Computed values

Within r2SCAN meta-GGA, tetragonal ScZrZn2 (P4/mmm, No. 123) is found to have a real permittivity ε′ at 633 nm of 3.7 and an absorptive part ε2 of the complex permittivity for 633 nm light of 23. Within r2SCAN meta-GGA, tetragonal CaNiRuB2 (I-4m2, No. 119) is found to have a real permittivity ε′ at 633 nm of 0.75 and an absorptive part ε2 of the complex permittivity for 633 nm light of 15. Within r2SCAN meta-GGA, tetragonal Sc5BeAl4 (P4/mmm, No. 123) is found to have a real permittivity ε′ at 633 nm of 1.9 and an absorptive part ε2 of the complex permittivity for 633 nm light of 26. Within r2SCAN meta-GGA, trigonal ScMg3Zn8 (P3m1, No. 156) is found to have a real permittivity ε′ at 633 nm of -8.8 and an absorptive part ε2 of the complex permittivity for 633 nm light of 28.